Calculated properties

We ran PBE on CdPdSb (F-43m, No. 216) and found that its volume of the conventional unit cell (12 atoms) is 270.4 Å³. When BaCu3Pt2 (P6/mmm, No. 191) is calculated with r2SCAN, the unit cell volume (6 atoms) is 107.3 Å³. We ran PBEsol on Fe5Zn (Cmmm, No. 65) and found that its unit cell volume (12 atoms) is 135.1 Å³. When B2 CoZr is calculated with AM05 (remark: not the ground state), the unit cell volume is 30.96 Å³ and the number of formula units Z is 1. When copper(II) metavanadate (P-1, No. 2) is calculated with HSEsol, the volume of the conventional unit cell is 112.4 Å³, the number of atoms in the cell is 9 and the volume per atom is 12.49 Å³. We ran HSE06 on AuGaZr (C2/m, No. 12) and found that its unit cell volume is 219.5 Å³, its number of atoms in the cell is 12 and its volume per atom is 18.29 Å³. When AsK3S11Ta2 (Cc, No. 9) is calculated with vdW-DF-cx, the cell volume V is 1642 Å³ and the number of formula units Z is 4. When Ba2Ir2Zn (R-3m) is calculated with SevenNet-0 (machine-learned potential) (remark: doubtful: it relaxed to a cell whose proportions differ from the given one's by over 8%), the unit cell volume (hexagonal axes, Z = 3) is 551.1 Å³. We ran HSE06 on As2B5N3 (Amm2, No. 38) and found that its unit cell volume (20 atoms) is 217.4 Å³. When mercuric peroxide (Pa-3, No. 205) is calculated with PBEsol, the unit-cell volume is 165.2 Å³ and the number of formula units Z is 4. We ran LDA on Cd4SSeTe2 (P-42m) and found that its conventional cell volume is 236.5 Å³ and its number of formula units Z is 1. We ran r2SCAN on Al3S2 (R-3m, No. 166) and found that its unit cell volume (hexagonal axes, Z = 3) is 254.7 Å³. When BiP2S7Tl2 (C2/c, No. 15) is calculated with B3LYP (remark: it relaxed far from the starting structure), the cell volume (Z = 8) is 2957 Å³. We ran PET-OMAD-S (machine-learned potential) on Hg4SnGeSe8 (C2) and found that its conventional cell volume is 751.1 Å³ and its number of formula units Z is 2. When indium(II) sulfide (P6_3mc, No. 186) is calculated with r2SCAN, the cell volume V (4 atoms) is 110.6 Å³. When GaInTi10Zn8 (I4/mmm, No. 139) is calculated with HSE06, the unit-cell volume (40 atoms) is 630.6 Å³. We ran PBEsol on AsGeTa (P3_212, No. 153) and found that its cell volume is 145.0 Å³ and its number of formula units Z is 3. We ran SevenNet-0 (machine-learned potential) on NbTi2C3 (P-3m1) and found that its unit cell volume is 63.77 Å³ and its number of formula units Z is 1. We ran r2SCAN on MgS2Zn (Pnma, No. 62) and found that its unit cell volume is 295.2 Å³ and its number of atoms in the cell is 16. We ran r2SCAN on GePt6Y2 (C2/m, No. 12) and found that its cell volume is 324.2 Å³ and its number of atoms in the cell is 18. When Re2S3Sn2Te5 (P3m1, No. 156) is calculated with rVV10, the unit cell volume is 313.3 Å³ and the number of atoms in the cell is 12. We ran PBEsol on N2Zr3 (R-3c, No. 167) and found that its unit-cell volume (hexagonal axes, 30 atoms) is 423.0 Å³. When BaK2SnTe4 (I-42m, No. 121) is calculated with r2SCAN+rVV10, the cell volume (Z = 2) is 588.6 Å³. We ran PBEsol on Ba4BrFN2 (R-3m, No. 166) and found that its unit cell volume (hexagonal axes) is 602.7 Å³ and its number of formula units Z is 3.